Simulation summary

crystal  space group  case  functional  result
orthorhombic W₅Pt₃ intermetallic  Cmmm  -  DFT (r2SCAN)  calculated E_g^SOC 0.00 eV
orthorhombic bismuth indium sulfide (BiInS₃)  Pnma  -  r²SCAN+rVV10  highest phonon frequency ω_max 326 cm-1; mean vibrational frequency 176 cm-1; Debye temperature from the mean lattice vibrational frequency 337 K; width of the largest phonon bandgap 0 cm-1; vibrational zero-point energy 32.7 meV/atom; specific isochoric heat capacity c_v at T = 298 K 0.276 J g⁻¹ K⁻¹
trigonal InGa₅As₃Sb₃  P3m1  +1.6% isotropic strain within the (0001) plane  PET-MAD-S 1.6 (machine-learned potential)  lowest zone-center optical phonon frequency (negative if imaginary) 31.94 cm-1
trigonal strontium tantalum oxide (Sr₅Ta₄O₁₅)  P3̄m1  (101̄3)-oriented surface  r²SCAN+rVV10  E_surf 1.34 J m-2
Ba2SrAlO  P4/mmm  -  r²SCAN+rVV10  Re(ε) at 633 nm 1.5; absorptive part ε_2 of the complex permittivity for 633 nm light 9.8
orthorhombic ordered Hf₀.₅Ti₀.₅Mo₇  Cmmm  -  DFT (r2SCAN)  ω_p 6.24 eV; root-mean-square Fermi velocity 7.09 ×10⁵ m/s; bulk resistivity × electron mean free path 9.76 ×10⁻¹⁶ Ω m²; lowest plasma frequency ω_p 5.95 eV; maximum Drude plasma frequency 6.48 eV; ρλ along the most favorable axis 9.18 ×10⁻¹⁶ Ω m²
NiAg2Sn4  C2/m  -  optPBE-vdW  calculated band gap E_g 0.00 eV
GaSe2  P-1  sheet, 4 layers  HSE06+D3  energy of cleavage 0.22 J m-2
V2PdAuS4  P-3m1  -  DFT (PBEsol)  DOS within ~0.2 eV of E_F 0.377 states/eV per atom; Hill shear modulus 58.89 GPa; isotropic Young's modulus in the Voigt–Reuss–Hill (VRH) scheme 153.2 GPa; elastic constant C11 181.9 GPa; elastic constant C12 56.03 GPa; elastic constant C13 80.33 GPa
orthorhombic terbium iron boride (Tb₃FeB₇)  Cmcm  -  DFT (r2SCAN)  cell volume per atom 11.4 Å³ per atom
Tl2AuCl4  P4/mmm  -  r²SCAN+rVV10  E_hull 58 meV/atom; E_coh per atom 2.84 eV/atom; density 5.89 g/cm^3; formation energy per atom including spin-orbit coupling -0.816 eV/atom
tetragonal FeAg intermetallic  P4/mmm  -  DFT (r2SCAN)  density 9.10 g/cm^3; signed distance to the hull of all other phases (positive above) 394 meV/atom; E_coh per atom 3.37 eV/atom; density of states at the Fermi level 0.54 per eV per atom